DFT results

Within DFT-r2SCAN, CuIrO2 (P-1) is found to have a heat of formation of -0.64 eV per atom.